Crystal	Symmetry	Functional	Wavelength of the dip in reflectivity [nm]	Reflectance at the dip [%]
trigonal barium yttrium selenide Ba$_2$YSe$_3$	P-3m1, #164	r2SCAN+rVV10	680	3